First-principles data

| formula | space group | theory | result |
|---|---|---|---|
| Pd5Ag3 | Cmmm | PET-OMAD-S (machine-learned potential) | unit cell volume (Z = 2) 244.0 Å³; volume per atom 15.25 Å³ |
| α-quartz SiO2 | P3221 | AM05 | unit cell volume (Z = 3) 110.6 Å³; volume per atom 12.29 Å³ |